Simulation summary

r²SCAN+rVV10 run on Y8ZnGe3Te4 (R-3m, #166) finished: average volume of yttrium atoms by Bader partitioning = 16.9 Å^3, average volume of zinc atoms by Bader partitioning = 33.0 Å^3, average volume of germanium atoms by Bader partitioning = 35.8 Å^3, average volume of tellurium atoms by Bader partitioning = 40.4 Å^3
r²SCAN+U run on Cs2Pu2F7 (Cmmm, #65) finished: average volume of cesium atoms by Bader partitioning = 36.3 Å^3, average volume of plutonium atoms by Bader partitioning = 21.4 Å^3, average volume of fluorine atoms by Bader partitioning = 16.8 Å^3
r²SCAN+rVV10 run on Rb2Se2 (P-62m, #189) finished: average volume of rubidium atoms by Bader partitioning = 30.4 Å^3, average volume of selenium atoms by Bader partitioning = 42.3 Å^3
r2SCAN run on Y2ScAlO (P4/mmm, #123) finished: average volume of yttrium atoms by Bader partitioning = 17.4 Å^3, average volume of scandium atoms by Bader partitioning = 14.1 Å^3, average volume of aluminum atoms by Bader partitioning = 37.0 Å^3, average volume of oxygen atoms by Bader partitioning = 12.4 Å^3
r2SCAN run on ScHfFe2 (Fm-3m, #225) finished: average volume of scandium atoms by Bader partitioning = 10.5 Å^3, average volume of hafnium atoms by Bader partitioning = 15.7 Å^3, average volume of iron atoms by Bader partitioning = 18.8 Å^3
r2SCAN run on HoCu4In (F-43m) finished: average volume of holmium atoms by Bader partitioning = 15.1 Å^3, average volume of copper atoms by Bader partitioning = 14.0 Å^3, average volume of indium atoms by Bader partitioning = 20.1 Å^3
r2SCAN run on Ti4MoCo5 (P4/mmm) finished: average volume of titanium atoms by Bader partitioning = 9.9 Å^3, average volume of molybdenum atoms by Bader partitioning = 15.2 Å^3, average volume of cobalt atoms by Bader partitioning = 15.8 Å^3
r²SCAN+rVV10 run on C13H12O2S2 (P21, #4) finished: average volume of carbon atoms by Bader partitioning = 9.8 Å^3, average volume of hydrogen atoms by Bader partitioning = 6.1 Å^3, average volume of oxygen atoms by Bader partitioning = 16.5 Å^3, average volume of sulfur atoms by Bader partitioning = 24.4 Å^3
r2SCAN run on Nb4Cr2C3P3 (C2/c) finished: average volume of niobium atoms by Bader partitioning = 11.9 Å^3, average volume of chromium atoms by Bader partitioning = 9.1 Å^3, average volume of carbon atoms by Bader partitioning = 11.7 Å^3, average volume of phosphorus atoms by Bader partitioning = 18.0 Å^3
r2SCAN run on Sc4Rh2Ag (R-3m, #166) finished: average volume of scandium atoms by Bader partitioning = 12.1 Å^3, average volume of rhodium atoms by Bader partitioning = 32.3 Å^3, average volume of silver atoms by Bader partitioning = 22.8 Å^3
r²SCAN+U run on Sr2NbMoO6 (C2/m) finished: average volume of strontium atoms by Bader partitioning = 16.1 Å^3, average volume of niobium atoms by Bader partitioning = 8.8 Å^3, average volume of molybdenum atoms by Bader partitioning = 11.7 Å^3, average volume of oxygen atoms by Bader partitioning = 13.1 Å^3
r²SCAN+rVV10 run on C4H4Br2N2 (P-1, #2) finished: average volume of carbon atoms by Bader partitioning = 8.8 Å^3, average volume of hydrogen atoms by Bader partitioning = 6.3 Å^3, average volume of nitrogen atoms by Bader partitioning = 13.6 Å^3, average volume of bromine atoms by Bader partitioning = 34.6 Å^3
r2SCAN run on Ca5Au3 (I4/mcm) finished: average volume of calcium atoms by Bader partitioning = 16.8 Å^3, average volume of gold atoms by Bader partitioning = 45.3 Å^3
r2SCAN run on BaP8 (P-1, #2) finished: average volume of barium atoms by Bader partitioning = 27.1 Å^3, average volume of phosphorus atoms by Bader partitioning = 21.9 Å^3
r²SCAN+rVV10 run on SrPt2Bi2 (P21/m, #11) finished: average volume of strontium atoms by Bader partitioning = 20.1 Å^3, average volume of platinum atoms by Bader partitioning = 26.9 Å^3, average volume of bismuth atoms by Bader partitioning = 26.0 Å^3
r²SCAN+rVV10 run on Sr2GeAs2 (P21/c, #14) finished: average volume of strontium atoms by Bader partitioning = 20.0 Å^3, average volume of germanium atoms by Bader partitioning = 22.5 Å^3, average volume of arsenic atoms by Bader partitioning = 37.3 Å^3
r²SCAN+rVV10 run on Sc3AsTe3 (P63/m) finished: average volume of scandium atoms by Bader partitioning = 11.5 Å^3, average volume of arsenic atoms by Bader partitioning = 31.4 Å^3, average volume of tellurium atoms by Bader partitioning = 43.4 Å^3
r²SCAN+rVV10 run on La4GeAs2Se (P2/m) finished: average volume of lanthanum atoms by Bader partitioning = 23.4 Å^3, average volume of germanium atoms by Bader partitioning = 36.7 Å^3, average volume of arsenic atoms by Bader partitioning = 35.5 Å^3, average volume of selenium atoms by Bader partitioning = 34.3 Å^3
r2SCAN run on Pd4Ag4Au (I4/mmm, #139) finished: average volume of palladium atoms by Bader partitioning = 16.2 Å^3, average volume of silver atoms by Bader partitioning = 15.5 Å^3, average volume of gold atoms by Bader partitioning = 18.6 Å^3
r2SCAN run on BaCu3P3 (Pm-3n, #223) finished: average volume of barium atoms by Bader partitioning = 25.7 Å^3, average volume of copper atoms by Bader partitioning = 13.9 Å^3, average volume of phosphorus atoms by Bader partitioning = 21.5 Å^3
r2SCAN run on Pd5Pt5In2 (C2/m, #12) finished: average volume of palladium atoms by Bader partitioning = 15.1 Å^3, average volume of platinum atoms by Bader partitioning = 17.2 Å^3, average volume of indium atoms by Bader partitioning = 13.5 Å^3
r²SCAN+rVV10 run on C10H8Br2N2Pb (C2/c, #15) finished: average volume of nitrogen atoms by Bader partitioning = 14.0 Å^3, average volume of hydrogen atoms by Bader partitioning = 6.6 Å^3, average volume of lead atoms by Bader partitioning = 26.0 Å^3, average volume of carbon atoms by Bader partitioning = 10.5 Å^3, average volume of bromine atoms by Bader partitioning = 42.5 Å^3
r2SCAN run on SrMgAgZn (R3m, #160) finished: average volume of strontium atoms by Bader partitioning = 23.2 Å^3, average volume of magnesium atoms by Bader partitioning = 9.8 Å^3, average volume of silver atoms by Bader partitioning = 37.8 Å^3, average volume of zinc atoms by Bader partitioning = 33.1 Å^3
r²SCAN+rVV10 run on FrGeAt3 (R3m, #160) finished: average volume of francium atoms by Bader partitioning = 47.7 Å^3, average volume of germanium atoms by Bader partitioning = 21.2 Å^3, average volume of astatine atoms by Bader partitioning = 53.1 Å^3
r2SCAN run on FePt12Cu3 (P4/mmm, #123) finished: average volume of iron atoms by Bader partitioning = 9.3 Å^3, average volume of platinum atoms by Bader partitioning = 16.1 Å^3, average volume of copper atoms by Bader partitioning = 9.9 Å^3
r2SCAN run on Sr2SnO2Se2 (C2/m, #12) finished: average volume of strontium atoms by Bader partitioning = 18.4 Å^3, average volume of tin atoms by Bader partitioning = 13.9 Å^3, average volume of oxygen atoms by Bader partitioning = 15.1 Å^3, average volume of selenium atoms by Bader partitioning = 35.0 Å^3
r²SCAN+U run on K2MgNp3O12 (P-1) finished: average volume of potassium atoms by Bader partitioning = 22.6 Å^3, average volume of magnesium atoms by Bader partitioning = 4.6 Å^3, average volume of neptunium atoms by Bader partitioning = 13.8 Å^3, average volume of oxygen atoms by Bader partitioning = 16.7 Å^3
r2SCAN run on Tl6RuO6 (R-3, #148) finished: average volume of thallium atoms by Bader partitioning = 25.3 Å^3, average volume of ruthenium atoms by Bader partitioning = 9.7 Å^3, average volume of oxygen atoms by Bader partitioning = 12.4 Å^3
r2SCAN run on YNiC2 (Amm2) finished: average volume of yttrium atoms by Bader partitioning = 13.6 Å^3, average volume of nickel atoms by Bader partitioning = 12.7 Å^3, average volume of carbon atoms by Bader partitioning = 11.1 Å^3
r2SCAN run on Cs2ScU3O12 (R-3m, #166) finished: average volume of cesium atoms by Bader partitioning = 40.8 Å^3, average volume of scandium atoms by Bader partitioning = 8.4 Å^3, average volume of uranium atoms by Bader partitioning = 14.2 Å^3, average volume of oxygen atoms by Bader partitioning = 16.7 Å^3
r2SCAN run on Pd5Pt2Zn2 (Cc) finished: average volume of palladium atoms by Bader partitioning = 15.2 Å^3, average volume of platinum atoms by Bader partitioning = 17.4 Å^3, average volume of zinc atoms by Bader partitioning = 10.8 Å^3
r2SCAN run on NiRhCu (P21/m, #11) finished: average volume of nickel atoms by Bader partitioning = 10.8 Å^3, average volume of rhodium atoms by Bader partitioning = 14.4 Å^3, average volume of copper atoms by Bader partitioning = 11.2 Å^3